{"compound": "monoclinic intermetallic Ta2W2Nb", "space_group": "C2/m, No. 12", "method": "HSE03+SOC", "mean atomic volume [A^3/atom]": 17}
{"compound": "monoclinic hafnium tantalum carbide (HfTa5C5)", "space_group": "C2/m, No. 12", "method": "r²SCAN", "mean atomic volume [A^3/atom]": 12}
{"compound": "orthorhombic intermetallic MnRu3", "space_group": "Imm2, No. 44", "method": "r²SCAN", "mean atomic volume [A^3/atom]": 13}
{"compound": "tetragonal strontium silver oxide (SrAg2O2)", "space_group": "I41/amd, No. 141", "method": "r²SCAN", "mean atomic volume [A^3/atom]": 17}
{"compound": "hexagonal KGeSb", "space_group": "P63mc, No. 186", "method": "HISS", "mean atomic volume [A^3/atom]": 32}
{"compound": "HfCrAs2", "space_group": "P-3m1", "method": "r²SCAN", "mean atomic volume [A^3/atom]": 18}
{"compound": "triclinic strontium manganese nitride (Sr4MnN4)", "space_group": "P-1, No. 2", "method": "r²SCAN", "mean atomic volume [A^3/atom]": 19}
{"compound": "rhombohedral sodium lutetium selenide (NaLuSe2)", "space_group": "R-3m, No. 166", "method": "r²SCAN", "mean atomic volume [A^3/atom]": 25}